When BiBeCl₅ (C2/c) is calculated with PET-MAD, harmonic, at constant volume, on a structure that the potential relaxed and DFT didn't, the harmonic heat capacity at 298 K by a learned potential is 156.1 J/(mol K).

When Rh3Pb7 (Im-3m) is calculated with PBEsol, quasi-harmonic to first order, at constant pressure, with the electrons' part, if any, the heat capacity at constant pressure at 300 K by PBEsol is 257 J/(mol K).

We ran PBEsol, harmonic on Ta₂NiH (I4/mcm) (element: H) and found that its ratio of the lowest phonon gap's upper edge to its lower (1 if there is no gap) by PBEsol is 4.26, its zero-point energy by PBEsol is 81.4 meV per atom, its vibrational entropy at 298 K by PBEsol is 107.2 J/(mol K), its mean frequency of H's vibrations by PBEsol is 1287 cm⁻¹, its mean force constant of H by PBEsol is 99 N/m and its root-mean-square displacement of H along one axis at 0 K by PBEsol is 0.1161 Å.

We ran a learned potential, harmonic, on a structure that the potential relaxed and DFT didn't on Gd2OsIrH4 (Amm2) (element: H) and found that its ratio of the lowest phonon gap's upper edge to its lower (1 if there is no gap) by a learned potential is 4.53, its zero-point energy by a learned potential is 119.4 meV per atom, its vibrational entropy at 298 K by a learned potential is 177.6 J/(mol K), its mean frequency of H's vibrations by a learned potential is 1173 cm⁻¹ and its root-mean-square displacement of H along one axis at 298 K by a learned potential is 0.142 Å.

We ran DFT (PBEsol) on chalcopyrite LiInTe₂ and found that its heat capacity at constant pressure at 300 K is 94.04 J/(mol K) and its entropy at 298.15 K is 165.64 J/(mol K).

When antifluorite Li2S (Fm-3m) (at 15 GPa) is calculated with DFT (PBE), the lowest optical phonon at the zone centre (negative if imaginary) is 469.3 cm⁻¹, the mean linear thermal expansion coefficient at 300 K is 8.584 10⁻⁶/K, the mean Grüneisen parameter at 300 K is 0.967, the heat capacity at constant pressure at 300 K is 55.92 J/(mol K) and the entropy at 298.15 K is 45.63 J/(mol K). Experiment gives Li2S (Fm-3m) at ambient pressure a standard entropy of 61 J/(mol K) (298 K).

When LaCo₂NiB₂ (Cmmm) is calculated with PBEsol, harmonic, the ratio of the lowest phonon gap's upper edge to its lower (1 if there is no gap) by PBEsol is 1.2, the zero-point energy by PBEsol is 51.7 meV per atom and the vibrational entropy at 298 K by PBEsol is 144.6 J/(mol K).

When SnSi₃ (P4̄m2) is calculated with PET-OMAD-S (machine-learned potential), the mean linear thermal expansion coefficient at 300 K is 3.003 10⁻⁶/K, the mean Grüneisen parameter at 300 K is 0.419, the heat capacity at constant pressure at 300 K is 85.84 J/(mol K) and the entropy at 298.15 K is 105.96 J/(mol K).

We ran r2SCAN, quasi-harmonic to first order, at constant pressure, with the electrons' part, if any on SnP₃ (R3̄m) and found that its heat capacity at constant pressure at 300 K by r2SCAN is 90.0 J/(mol K).

We ran PBEsol+DMFT at 600 K with a fixed double counting on NbVSe4 (P2/m) (double counting: fixed, kelvin: 600) and found that its magnetic ions' share of the states at the poorer edge of the gap by DMFT, taken as 0 if there is no gap or a wide band sets it is 0.0 % and its electronic heat capacity coefficient by DMFT is 26.4 mJ/(mol K²).

We ran a learned potential, quasi-harmonic to first order, at constant pressure, on a structure that the potential relaxed and DFT didn't on LuNiAs (P6̄2m) and found that its heat capacity at constant pressure at 300 K by a learned potential is 73.5 J/(mol K).

We ran DFT (PBE) on w-BN (P63mc) and found that its entropy at 298.15 K is 6.932 J/(mol K). When BN (phase not stated) is measured, the standard entropy is 3.54 cal/(mol K) (298 K).